First-principles data

Q: What does PBEsol+DMFT give for GdCoC2 (Cc) (remark: doubtful: the k-mesh, or the interpolation on it, may be too coarse)?
A: The electronic specific heat coefficient is 3.084 mJ/(mol K²).

Task: estimate the PBEsol+DMFT result for GaPtMo (No. 65) (+2% uniaxial strain parallel to [100]).
Answer: electronic specific heat coefficient 4.854 mJ/(mol K²)

Task: estimate the PBEsol+DMFT result for Fe$_{17}$La$_{2}$ (No. 166).
Answer: electronic specific heat coefficient 317.9 mJ/(mol K²)

Q: What does PBEsol+DMFT give for GaRh (No. 198) (under biaxial strain of -2% in the (001) plane)?
A: The electronic specific heat coefficient is 0.840 mJ/(mol K²).

Task: estimate the PBEsol+DMFT result for Cu$_{4}$Ni$_{5}$Co (No. 123).
Answer: electronic specific heat coefficient 89.61 mJ/(mol K²)

Task: estimate the PBEsol+DMFT result for FeCu$_{3}$S$_{4}$ (No. 121).
Answer: electronic specific heat coefficient 32.208 mJ/(mol K²)

Q: What does PBEsol+DMFT give for rhodium monophosphide (RhP) (No. 62)?
A: The electronic specific heat coefficient is 1.952 mJ/(mol K²).

Q: What does PBEsol+DMFT give for Co2Pd2Ni3 (Imm2)?
A: The electronic specific heat coefficient is 217.63 mJ/(mol K²).